DFT results

We ran r2SCAN on a hole trapped by its own lattice distortion in ordered AgBSe₀.₅S₁.₅ in #5 (remark: no self-trapped carrier was found) and found that its self-trapping energy is 0.00 eV.

We ran r2SCAN on a small electron polaron in Cu₂CdSiSe₄ in #31 (remark: no self-trapped carrier was found) and found that its self-trapping energy is 0.00 eV.

We ran r²SCAN+rVV10 on a hole trapped by its own lattice distortion in ordered InAs₀.₇₅P₀.₂₅ in #215 (remark: no self-trapped carrier was found) and found that its self-trapping energy is 0.00 eV.

We ran r²SCAN+rVV10 on a self-trapped hole in Mg2HgTe3 in Cc (remark: no self-trapped carrier was found) and found that its self-trapping energy is 0.00 eV.

We ran r²SCAN+rVV10 on a small electron polaron in Te₂Se in #186 (remark: no self-trapped carrier was found) and found that its self-trapping energy is 0.00 eV.

We ran r2SCAN on a hole trapped by its own lattice distortion in NaCl-type cadmium sulfide (remark: no self-trapped carrier was found) and found that its self-trapping energy is 0.00 eV.

When a small electron polaron in GaTeCl in #58 is calculated with r²SCAN+rVV10 (remark: no self-trapped carrier was found), the self-trapping energy is 0.00 eV.

We ran r2SCAN on a hole trapped by its own lattice distortion in NaErO₂ in #15 and found that its self-trapping energy is 0.55 eV, its energy level above the valence band maximum is 1.64 eV and its distortion energy E_dist is 1.09 eV.

We ran r2SCAN on a self-trapped hole in forsterite (Mg2SiO4) in Pnma and found that its self-trapping energy is 0.74 eV, its energy level above the valence band maximum is 2.14 eV and its distortion energy E_dist is 1.40 eV.

When a hole trapped by its own lattice distortion in ordered Cd₀.₇₅Zn₀.₂₅Te in #121 is calculated with r²SCAN+rVV10 (remark: no self-trapped carrier was found), the self-trapping energy is 0.00 eV.

We ran r²SCAN+rVV10 on a small electron polaron in AgBi₂Se₃Cl in #11 (remark: no self-trapped carrier was found) and found that its self-trapping energy is 0.00 eV.

When a small electron polaron in Cu₂CdGeTe₂Se₂ in #5 is calculated with r²SCAN+rVV10 (remark: no self-trapped carrier was found), the self-trapping energy is 0.00 eV.

When a hole trapped by its own lattice distortion in GeSeS in #14 is calculated with r²SCAN+rVV10 (remark: no self-trapped carrier was found), the self-trapping energy is 0.00 eV.

When a small electron polaron in TaON (tantalum oxynitride) in #12 is calculated with r2SCAN (remark: no self-trapped carrier was found), the self-trapping energy is 0.00 eV.

We ran r2SCAN on a hole trapped by its own lattice distortion in Cd₃(AsO₄)₂ (cadmium arsenate) in #14 and found that its self-trapping energy is 0.92 eV, its energy level above the valence band maximum is 2.61 eV and its distortion energy E_dist is 1.69 eV.

When a self-trapped hole in Li4CaB10O16(OH)4 in Pnc2 is calculated with r2SCAN, the self-trapping energy is 1.27 eV, the energy level above the valence band maximum is 2.90 eV, the distortion energy E_dist is 1.63 eV and the hopping energy barrier E_hop is 0.62 eV.

We ran r2SCAN on a self-trapped hole in Si5O(PO4)6 in R-3 and found that its self-trapping energy is 0.84 eV, its energy level above the valence band maximum is 2.64 eV and its distortion energy E_dist is 1.80 eV.

We ran r²SCAN+rVV10 on a small electron polaron in ordered Mg₀.₅Cd₀.₅Te in #156 (remark: no self-trapped carrier was found) and found that its self-trapping energy is 0.00 eV.

When a hole trapped by its own lattice distortion in CuNb₁₃O₃₃ in #12 is calculated with r2SCAN (remark: By its imaginary polar vibration the perfect crystal would distort at 0 K, and these numbers are for the undistorted form), the self-trapping energy is 0.36 eV, the energy level above the valence band maximum is 0.89 eV, the distortion energy E_dist is 0.53 eV and the hopping energy barrier E_hop is 0.06 eV.

We ran r2SCAN on a self-trapped hole in Li3AlF6 in Pna21 and found that its self-trapping energy is 2.03 eV, its energy level above the valence band maximum is 4.58 eV, its distortion energy E_dist is 2.55 eV and its hopping energy barrier E_hop is 0.42 eV.

When a hole trapped by its own lattice distortion in edgarbaileyite (Hg₆Si₂O₇) is calculated with r2SCAN (remark: no self-trapped carrier was found), the self-trapping energy is 0.00 eV.

When a small electron polaron in Nd(IO₃)₃ (neodymium iodate) in #14 is calculated with r2SCAN, the self-trapping energy is 1.17 eV, the level depth from the CBM (E_CBM − E) is 3.35 eV, the distortion energy E_dist is 2.18 eV and the hopping energy barrier E_hop is 0.74 eV.

When a small electron polaron in ordered ZnSe₀.₈₇₅S₀.₁₂₅ in #216 is calculated with r2SCAN (remark: no self-trapped carrier was found), the self-trapping energy is 0.00 eV.

We ran r²SCAN+rVV10 on a self-trapped electron in CsAgO in I4/mmm (remark: no self-trapped carrier was found) and found that its self-trapping energy is 0.00 eV.